BaBi$_{2}$Nb$_{2}$O$_{9}$ (Cmc2$_{1}$) by HSEsol => formation energy -2.4 eV/atom
Ca$_{2}$NiPt$_{3}$Al$_{4}$ (P$\bar{4}$m2) by r²SCAN => formation energy -1.0 eV/atom
Ge$_{2}$SnSi$_{5}$ (Cm) by MACE-MPA-0 (machine-learned potential) => formation energy 0.2 eV/atom
Hf$_{3}$WS$_{6}$Se$_{2}$ (C2/m) by r²SCAN+rVV10 => formation energy -1.4 eV/atom
Ag$_{2}$HgPbS$_{2}$Te$_{2}$ (C2) by TPSS (remark: doubtful: it includes the strain energy of another functional's geometry) => formation energy 0.0 eV/atom
Ba2PaScAs4 (P2/m) by r²SCAN+rVV10 => formation energy -1.4 eV/atom
RbCeSe$_{2}$ (R$\bar{3}$m) by r²SCAN+rVV10 => formation energy -2.0 eV/atom
La$_{2}$Ag$_{6}$Zn$_{3}$ (P$\bar{6}$2m) by r²SCAN => formation energy -0.2 eV/atom
TiMoAs$_{2}$ (P$\bar{3}$m1) by r²SCAN => formation energy -0.6 eV/atom
CaPd3O4 (Pm-3n) by r²SCAN => formation energy -1.3 eV/atom
ordered CsK0.25Rb0.75HgTe (P222, #16) by PBEsol => formation energy -0.7 eV/atom
Ca$_{4}$Pd$_{3}$Ag (Pmm2) by r²SCAN => formation energy -0.6 eV/atom
SrAg$_{2}$Se$_{2}$ (R$\bar{3}$m) by PBEsol => formation energy -0.8 eV/atom
LaPtAs (P$\bar{6}$m2) by PBEsol+SOC => formation energy -1.3 eV/atom
Cs$_{3}$AgO (P6$_{3}$/mmc) by r²SCAN+D4 => formation energy -0.7 eV/atom
ordered Sr2Ir2Al0.5Ga0.5Si (I4mm, #107) by PBEsol => formation energy -0.6 eV/atom
SnCGeSi5 (Pmm2) by r²SCAN => formation energy 0.3 eV/atom
SrMgAsI (R$\bar{3}$m) by r²SCAN+rVV10 (remark: doubtful: it includes the strain energy of another functional's geometry) => formation energy -1.5 eV/atom
SrAlBr$_{6}$ (Fm$\bar{3}$m) by rSCAN (remark: doubtful: it includes the strain energy of another functional's geometry) => formation energy -1.4 eV/atom
LaYAuZn (P4mm) by HSE06 (remark: doubtful: it includes the strain energy of another functional's geometry) => formation energy -0.6 eV/atom
TbTi4N6 (Cmcm) by PBEsol => formation energy -1.7 eV/atom
YbCuIn$_{5}$ (P4/mmm) by r²SCAN => formation energy -0.3 eV/atom
PbO (P4/nmm) by r²SCAN0 => formation energy -1.2 eV/atom; vs observed: formation enthalpy = -217.3 kJ/mol (litharge, 298 K)
rubidium potassium manganese bromide RbK2MnBr6 (P21/c) by r²SCAN+U+rVV10 => formation energy -1.5 eV/atom